Calculated properties

[WC] MgRhNiIn (F4̄3m): lowest zone-centre optic mode frequency (negative when imaginary) = 141.0 cm-1
[HSE06+BSE] alpha-cristobalite SiO₂ (P4₁2₁2): binding energy of the lowest Q = 0 exciton = 1.375 eV, real part of the complex refractive index at 589 nm with excitonic effects = 1.565 [measured: refractive index = 1.49 (cristobalite, at 589 nm, single listed index); SiO2 (α-quartz, P3121): exciton binding energy = 0.6 eV (single crystal, approximate, absorption edge minus first exciton peak)]